Calculations on MoSbTa (space group P4/nmm, tetragonal) with r2SCAN+rVV10 yield a nearest neighbours (Ta–Mo) of 2.78 Å and a nearest neighbours (Mo–Sb) of 2.83 Å.